Simulation summary

r2SCAN+U run on rhombohedral Li2FeOsO6 (#146) finished: absolute value of the spin moment μ_S at the Fe site (SOC included) = 3.86 Bohr magnetons, absolute value of the spin moment μ_S at the Os site (SOC included) = 0.35 Bohr magnetons, net spin moment μ_S from a spin-orbit calculation = 4.04 μB per formula unit
r2SCAN+rVV10 run on orthorhombic RbCuAmS3 (#63) finished: absolute value of the spin moment μ_S at the Cu site (SOC included) = 0.21 Bohr magnetons, absolute value of the spin moment μ_S at the Am site (SOC included) = 5.31 Bohr magnetons, absolute value of the spin moment μ_S at the S site (SOC included) = 0.15 Bohr magnetons
r2SCAN+U run on cubic Cu3Co3Te2O12 (#199) finished: absolute value of the spin moment μ_S at the Cu site (SOC included) = 0.72 Bohr magnetons, absolute value of the spin moment μ_S at the Co site (SOC included) = 2.59 Bohr magnetons, net spin moment μ_S from a spin-orbit calculation = 3.00 μB per formula unit
r2SCAN run on tetragonal Mg4MoPt15 (#123) finished: absolute value of the spin moment μ_S at the Mo site (SOC included) = 0.42 Bohr magnetons
r2SCAN+rVV10 run on monoclinic Li3PaTi2Te6 (#12) finished: absolute value of the spin moment μ_S at the Pa site (SOC included) = 0.74 Bohr magnetons, absolute value of the spin moment μ_S at the Ti site (SOC included) = 1.28 Bohr magnetons
r2SCAN+U run on triclinic TlPuSn2Cl8 (#2) finished: absolute value of the spin moment μ_S at the Pu site (SOC included) = 4.55 Bohr magnetons, net spin moment μ_S from a spin-orbit calculation = 4.85 μB per formula unit
r2SCAN run on orthorhombic Pd13Pt3 (#38) finished: absolute value of the spin moment μ_S at the Pd site (SOC included) = 0.33 Bohr magnetons, absolute value of the spin moment μ_S at the Pt site (SOC included) = 0.38 Bohr magnetons, net spin moment μ_S from a spin-orbit calculation = 5.22 μB per formula unit
r2SCAN+U run on NaCe2TaO6 (P21/c) finished: absolute value of the spin moment μ_S at the Ce site (SOC included) = 0.93 Bohr magnetons, net spin moment μ_S from a spin-orbit calculation = 1.98 μB per formula unit